First-principles data

DFT-PBEsol predicts that Zn<sub>3</sub>Hg<sub>2</sub>S<sub>4</sub>Se (Imm2) has a volume of the conventional unit cell of 443.5 Å³, a number of formula units Z of 2 and a volume per atom of 22.17 Å³. DFT-r2SCAN predicts that Be<sub>2</sub>Si<sub>8</sub>C<sub>9</sub> (P-4m2) has a volume of the conventional unit cell (76 atoms) of 742.5 Å³ and a volume per atom of 9.770 Å³. SevenNet-l3i5 (machine-learned potential) gives InIrF<sub>6</sub> (R-3m) a volume of the conventional unit cell (hexagonal axes, Z = 3) of 465.1 Å³. DFT-PBEsol gives L10 NiCo (P4/mmm) a volume of the conventional unit cell of 20.75 Å³ and a number of atoms in the cell of 2. rMS-RPBEl gives HgBaS<sub>2</sub> (R-3m) a volume of the conventional unit cell (hexagonal axes, Z = 3) of 492.3 Å³. DFT-r2SCAN gives Zr<sub>4</sub>Hf<sub>4</sub>N (P-3m1) a volume of the conventional unit cell of 184.7 Å³ and a number of formula units Z of 1. DFT-PBE predicts that Er6Mn23C (Fm-3m) has a volume of the conventional unit cell (Z = 4) of 1723 Å³. PBEsol+D3 predicts that mercury(II) selenide (P4<sub>2</sub>/mnm) has a volume of the conventional unit cell (8 atoms) of 238.2 Å³. r2SCAN+rVV10 gives MoBr<sub>2</sub>F<sub>2</sub> (Cmce) a volume of the conventional unit cell of 462.2 Å³, a number of formula units Z of 4 and a volume per atom of 23.11 Å³. DFT-PBEsol gives CoAg<sub>2</sub>Ba<sub>2</sub>O<sub>2</sub>Se<sub>2</sub> (I4/mmm) a volume of the conventional unit cell (Z = 2) of 341.9 Å³. PBE+D3(BJ) predicts that In<sub>3</sub>BiSeTe<sub>5</sub> (Cm) has a volume of the conventional unit cell (Z = 2) of 599.4 Å³. DFT-r2SCAN predicts that AgCdF3 (Pm-3m) has a volume of the conventional unit cell (5 atoms) of 81.72 Å³. DFT-r2SCAN gives pseudo-Ruddlesden–Popper Nb<sub>2</sub>SrLi<sub>2</sub>O<sub>7</sub> (Cmc2<sub>1</sub>) a volume of the conventional unit cell of 564.5 Å³ and a number of atoms in the cell of 48. PET-OMAD-S (machine-learned potential) gives AlBaSiH (P3m1) a volume of the conventional unit cell (4 atoms) of 81.42 Å³. r2SCAN+U predicts that Na2TlNpBr6 (R3) has a volume of the conventional unit cell (hexagonal axes) of 1035 Å³ and a number of formula units Z of 3. DFT-PBEsol gives CdMg2Bi2 (P-3m1) a volume of the conventional unit cell of 140.9 Å³ and a number of formula units Z of 1. DFT-r2SCAN predicts that ZnSc<sub>2</sub>Si<sub>2</sub> (P4/mbm) has a volume of the conventional unit cell of 171.8 Å³, a number of atoms in the cell of 10 and a volume per atom of 17.18 Å³. DFT-PBEsol gives PtLiF<sub>6</sub> (R-3) a volume of the conventional unit cell (hexagonal axes, 24 atoms) of 293.7 Å³. DFT-r2SCAN predicts that lanthanum gallium garnet (Ia-3d) has a volume of the conventional unit cell of 2030 Å³, a number of atoms in the cell of 160 and a volume per atom of 12.69 Å³. DFT-PBEsol predicts that HfNbN2 (P-3m1) has a volume of the conventional unit cell of 87.26 Å³, a number of atoms in the cell of 8 and a volume per atom of 10.91 Å³. DFT-r2SCAN gives Ag<sub>2</sub>Ca (P6<sub>3</sub>/mmc) a volume of the conventional unit cell of 263.5 Å³ and a number of atoms in the cell of 12. DFT-PBEsol gives Cu2MnSnS4 (Fmm2) a volume of the conventional unit cell of 627.9 Å³ and a number of formula units Z of 4. SG4 predicts that Pb<sub>5</sub>SiC<sub>2</sub> (R3m) has a volume of the conventional unit cell (hexagonal axes) of 586.8 Å³ and a number of atoms in the cell of 24. DFT-r2SCAN gives AlNaGe (P4/nmm) a volume of the conventional unit cell (Z = 2) of 125.9 Å³.